DFT results

Compound, Space group, System, Theory, Remark, Electron effective mass [electron masses]
tetragonal Ca₃CdS₄, P4/mmm, -, DFT-r2SCAN, -, 0.36
orthorhombic ThPaN₃, Pnma, -, DFT-r2SCAN, -, 6.60
rhombohedral KIO3, R3m, -, DFT-r2SCAN, -, 0.51
Na3Ba2NpSe6, C2/m, -, r²SCAN+rVV10, -, 2.80
orthorhombic AlPSe₂S₂, P222, -, r²SCAN+rVV10, -, 1.50
Li4Tl2Al2Se3S5, P1, -, DFT-r2SCAN, -, 0.40
monoclinic C₁₀H₁₀Cd₂N₄O₁₀, P2₁/c, -, r²SCAN+rVV10, -, 25.00
LiAg2Br2Cl, Cmc21, -, r²SCAN+rVV10, -, 0.35
rhombohedral BeHgZn₂S₄, R3m, -, mBEEF, -, 0.23
triclinic C₄H₁₄N₂O₁₆Se₆Zn₂, P1̄, -, r²SCAN+rVV10, -, 2.20
tetragonal Fr₂AgAuCl₆, I4/mmm, -, r²SCAN+rVV10, -, 0.45
orthorhombic strontium tellurite, Pnma, -, DFT-r2SCAN, -, 1.60
monoclinic Ba₂LaTaO₆, C2/m, +1% strain applied along the [100] axis, DFT-r2SCAN, doubtful, 0.76
Ca2Al2SiO7, P21, -, DFT-r2SCAN, -, 0.48
cubic Rb₂NaMoF₆, Fm3̄m, -, r²SCAN+U, -, 0.51
triclinic C₆H₁₅NO₂, P1̄, -, r²SCAN+rVV10, -, 1.90
monoclinic SrCoPuO₅, C2/c, -, r²SCAN+U, -, 4.00
TlYGeS4, P21/m, -, r²SCAN+rVV10, -, 0.72
K2HgSnPo4, I-42m, -, r²SCAN+rVV10, -, 0.19
triclinic C₁₂H₁₅F₃N₄O₂Sn, P1̄, -, r²SCAN+rVV10, -, 6.70
CrOSe, C2/m, -, DFT-r2SCAN, -, 1.60
triclinic Pb₂(AsF₆)(HF₂)F₂, P1̄, -, r²SCAN+rVV10, -, 2.60
tetragonal Nb₄Ir₄Ga₂BiSb, I4̄, "[110], [001] shear strain component = +4.5%", DFT-r2SCAN, doubtful, 0.28
KBiSnI6, P312, -, r²SCAN+rVV10, -, 1.00
monoclinic AgCd₂InS₄, Cm, -, r²SCAN+rVV10, -, 0.15
orthorhombic Rb₂LiNd(BO₃)₂, Pbcm, -, DFT-r2SCAN, -, 0.51
monoclinic C₈H₁₂Br₂O₄, P2₁/c, -, r²SCAN+rVV10, -, 6.90
triclinic EuFeP₂O₇, P1̄, -, r²SCAN+U, -, 17.00
CaBi2O6, P-31m, +1% biaxial strain in the (10-10) plane, TM, -, 0.34
tetragonal tin ditelluride, I4̄2d, -, r²SCAN+rVV10, -, 0.41
orthorhombic Li₂PbSSe₂, Cmc2₁, -, optB88-vdW, -, 0.67
cubic K₄HF₃, Pm3̄m, -, DFT-r2SCAN, -, 1.00